Calculated properties

Mo₅Cu₄O₁₇ (P1̄, #2)
functional: r²SCAN+U
ion-clamped dielectric constant: 6.66
lowest optical phonon frequency ω_opt(Γ): 54 1/cm
maximum zone-center phonon frequency with LO-TO splitting: 930 1/cm
lowest polar phonon frequency: 63 1/cm
birefringence in the static limit: 1.372

ZnAgSrSi₂ (I4̄m2, #119)
functional: r2SCAN
reflectivity at 450 nm: 45 %
reflectivity at 550 nm: 44 %
reflectivity at 633 nm: 43 %
reflectivity at 650 nm: 43 %

RhAg₂NaCl₈ (P1̄, #2)
functional: r²SCAN+rVV10
energy above the hull (EAH): 18 meV/atom
atomization energy per atom: 2.92 eV per atom
D_calc: 3.77 g/cc

SnAu₃Sc₄ (R3̄m, #166), Zn_Sn, 1 in 4
functional: r2SCAN
substitution energy E_sub: 0.27 eV

AlZn₃Cu₄ (I4/mmm, #139)
functional: r2SCAN
DOS at E_F: 0.21 per eV per atom

junction between β-(AlₓGa₁₋ₓ)₂O₃ (x = 0.625) and β-(AlₓGa₁₋ₓ)₂O₃ (x = 0.125) grown on β-Al₁.₂₅Ga₀.₇₅O₃(2̄01)
functional: a dielectric-dependent hybrid + spin-orbit coupling
conduction band lineup (β-Al₀.₂₅Ga₁.₇₅O₃ measured from β-Al₁.₂₅Ga₀.₇₅O₃): -0.915 eV
calculated E_g(β-Al₁.₂₅Ga₀.₇₅O₃): 6.70 eV
calculated E_g(β-Al₀.₂₅Ga₁.₇₅O₃): 5.50 eV

rhombohedral As₂Te₃
functional: HSE06
calculated smallest direct band-gap energy E_g,dir: 0.60 eV
experimental value: As2Te3 (C2/m): band gap 1.0 eV (298 K)

amorphous O₆₀La₄₀, Se_O, mean over sites
functional: HSE06
remark: this method missed its lab check; a learned potential made the glass; often inside a band
ε_vert(+1→+2) − E_VBM: -0.02 eV
E_CBM − ε_vert(+1→+2): 4.72 eV